DFT results

PBE0 run on InGaZnO4 (P2/m), W on In's site next to Zn on Ga's site, an ordered alloy (remark: W_In(+3) may not be converged) finished: pair binding energy (positive if bound) for (W(In)–Zn(Ga))^2+ formed from W(In)^3+ + Zn(Ga)^- = 0.95 eV
r²SCAN run on chalcopyrite CuGaSe2 finished: E_g (r2SCAN, no SOC) = 0.57 eV; vs lab value: band gap = 1.68 eV (chalcopyrite)
r²SCAN run on Sr2AgSn (Fm-3m) finished: Re(ε) at 633 nm = -1.6, ε″(633 nm) = 14
r²SCAN run on Sr3Ga4 (Immm) finished: bulk modulus B_0 = 37 GPa